C17H17N3OS [P-1] | r2SCAN+rVV10 shifted to the HSE06 gap | refractive index for 589 nm light polarised at an angle of 45° to the b-axis: 1.66 | refractive index at 589 nm for light polarized at 39° to a: 1.98 | 589 nm refractive index for polarization 52° off the c-axis: 2.45